Ti2Pt (space group C2/m) / PBEsol+DMFT / electronic specific heat coefficient Cel/T 4.392 mJ/(mol K²)
Co₂Cu₂Ni (space group P1̄, triclinic), P-1 order with 61% unlike pairs / PBEsol+DMFT / electronic specific heat coefficient Cel/T 93.50 mJ/(mol K²)
TaTiNb₄Ge₄ (space group P4/m, tetragonal), +0.75% biaxial strain in the (110) plane / PBEsol+DMFT / electronic specific heat coefficient Cel/T 15.11 mJ/(mol K²)
Fe₂CoNi (space group F222, orthorhombic) / PBEsol+DMFT / electronic specific heat coefficient Cel/T 68.52 mJ/(mol K²)
PtCo₃Ga₄ (space group R3, rhombohedral) / PBEsol+DMFT / electronic specific heat coefficient Cel/T 29.096 mJ/(mol K²)
vanadium diselenide (VSe₂) (space group P6̄m2, hexagonal) / PBEsol+DMFT / electronic specific heat coefficient Cel/T 14.178 mJ/(mol K²)
Ni3C (space group R-3c) / PBEsol+DMFT / electronic specific heat coefficient Cel/T 8.280 mJ/(mol K²)
Co₄Ni(100) (space group C2/m, monoclinic), 10.6 Å film / PBEsol+DMFT / electronic specific heat coefficient Cel/T 90.05 mJ/(mol K²)
FeCo₄Al₅(110) (space group P4/mmm, tetragonal), 6.0 Å film / PBEsol+DMFT / electronic specific heat coefficient Cel/T 99.30 mJ/(mol K²)
PdNb2S6 (space group C2/m) / PBEsol+DMFT / electronic specific heat coefficient Cel/T 4.446 mJ/(mol K²)
FeCoSi (space group Pnma), at 2.5 GPa / PBEsol+DMFT / electronic specific heat coefficient Cel/T 17.037 mJ/(mol K²)
Mo₂CoNi (space group I4/mmm, tetragonal) / PBEsol+DMFT / electronic specific heat coefficient Cel/T 12.572 mJ/(mol K²)